First-principles data

[r²SCAN with HSE06 band edges] BaCa2ZnS4 (Cmcm, #63), V_{S} center, Wyck. 4a, frac. coords. 0 0 0 (remark: further charges may be stable; The perfect crystal gains by a distortion that a defect or a carrier set off in another calculation, so it is probably unstable at 0 K, and these numbers are for the undistorted form): number of unpaired electrons (q = +2) = 0.00, number of unpaired electrons (q = +1) = 1
[r²SCAN+rVV10] TaP4S6Cl5 (P-1, #2): energy above hull (E_hull) = 3 meV atom⁻¹, cohesive energy per atom = 3.72 eV atom⁻¹, density = 2.83 g/cc, ΔH_f (incl. SOC) = -0.750 eV atom⁻¹
[r²SCAN shifted to the HSE06 gap] PbV2O6 (lead metavanadate) (Pnma, #62): index of refraction for a-polarized light (589 nm) = 2.55, n (E ∥ b, λ = 589 nm) = 2.39, refractive index at 589 nm for light polarized along c = 2.58
[r²SCAN + spin-orbit coupling] Ca2Rh3O8 (C2/m, #12): MAE density = 3.43 MJ/m³, MAE = 1.2 meV per magnetic atom
[hybrid DFT (HSE06)] MgLa2SnO6 (R-3, #148): density = 6.685 g/cc, average nearest-neighbor distance ⟨d_NN⟩ = 2.115 Å, length of lattice vector a = 5.700 Å, cell length c = 13.69 Å, Mg-site bond length averaged over the 6 nearest neighbours = 2.071 Å
[r²SCAN+U] CoAuF5 (C2/c, #15): average atomic basin volume of cobalt from Bader analysis = 9.0 Å3, average atomic basin volume of gold from Bader analysis = 18.1 Å3, average atomic basin volume of fluorine from Bader analysis = 14.2 Å3
[DFT (PBEsol)] GeSiC (P3m1, #156), uniaxially strained by -1% along [0001] (remark: without LO-TO splitting): maximum zone-center phonon frequency (no LO-TO splitting) = 730 cm^-1
[DFT (r2SCAN)] CsNa2BO3 (Pmmn, #59): static ε_r = 7.2
[DFT (r2SCAN)] Cu6In2SnSb (Pmm2, #25): near-Fermi-level density of states (DOS, window half-width ≈ 0.4 eV) = 0.290 states/eV per atom
[DFT (r2SCAN)] NbMoSi (Pnma), at 10 GPa: near-Fermi-level density of states (DOS, window half-width ≈ 0.4 eV) = 0.614 states/eV per atom
[DFT (r2SCAN)] NiPtSn (P2_1/m, #11): Ni–Sn nearest-neighbor distance = 2.57 Å, Pt–Sn nearest-neighbor distance = 2.67 Å
[hybrid DFT (HSE06)] Tl2CuI3 (Pnnm, #58): computed band gap = 2.50 eV